Computed values

compound	symmetry	functional	bulk modulus [GPa]
SbAsSe₃	P2₁/c, No. 14	r2SCAN+rVV10	20
orthorhombic Ba₂EuCu₃O₇	-	r2SCAN meta-GGA	124
MnCo₂Ga₄	P4/mmm, No. 123	r2SCAN meta-GGA	110
Li4Sn3O8	R-3m	r2SCAN meta-GGA	94